Computed values

cubic AuCa3Sr (space group Pm-3m)
functional: r2SCAN
magnetic moment on the strontium atom: -0.09 Bohr magnetons

orthorhombic PuAc2O6 (space group Pnnm)
functional: r2SCAN
magnetic moment on the plutonium atom: 1.97 Bohr magnetons

monoclinic PuY2K2S6 (space group C2/m)
functional: r2SCAN+rVV10
magnetic moment on the plutonium atom: 3.98 Bohr magnetons

cubic FeCo3S4 (space group P-43m)
functional: r2SCAN
magnetic moment on the cobalt atom: 1.84 Bohr magnetons
magnetic moment on the iron atom: -2.89 Bohr magnetons

monoclinic CeSeBr (space group P21/c)
functional: r2SCAN+rVV10
magnetic moment on the cerium atom: 1.00 Bohr magnetons

monoclinic CrMn2Tl3S6 (space group C2/m)
functional: r2SCAN
magnetic moment on the manganese atom: 3.85 Bohr magnetons
magnetic moment on the chromium atom: 2.83 Bohr magnetons

rhombohedral UCe3K3S8 (space group R-3m)
functional: r2SCAN+rVV10
magnetic moment on the cerium atom: 0.99 Bohr magnetons
magnetic moment on the uranium atom: 1.92 Bohr magnetons

hexagonal Cu2LaSi (space group P63/mmc)
functional: r2SCAN
magnetic moment on the lanthanum atom: 0.13 Bohr magnetons

tetragonal Pt4Pd3Fe (space group I4/mmm)
functional: r2SCAN
magnetic moment on the iron atom: 3.57 Bohr magnetons
magnetic moment on the platinum atom: 0.42 Bohr magnetons

C24H32CuN8O4S2 (space group P-1)
functional: r2SCAN+rVV10
magnetic moment on the copper atom: 0.68 Bohr magnetons

monoclinic MnMgBaF7 (space group P21/c)
functional: r2SCAN+U
magnetic moment on the manganese atom: 3.24 Bohr magnetons

VPd2Pt8 (space group C2/m)
functional: r2SCAN
magnetic moment on the vanadium atom: -0.60 Bohr magnetons
magnetic moment on the palladium atom: 0.06 Bohr magnetons

hexagonal TlCu(CO3)(OH) (space group P63/m)
functional: r2SCAN+U+rVV10
magnetic moment on the copper atom: 0.73 Bohr magnetons

tetragonal Ir12CoMn3 (space group P4/mmm)
functional: r2SCAN
magnetic moment on the cobalt atom: 1.99 Bohr magnetons

trigonal RhNiRbF6 (space group P312)
functional: r2SCAN+U
magnetic moment on the nickel atom: 1.75 Bohr magnetons
magnetic moment on the fluorine atom: 0.03 Bohr magnetons

orthorhombic NiLi5Cl8 (space group Cmmm)
functional: r2SCAN+U
magnetic moment on the nickel atom: 1.17 Bohr magnetons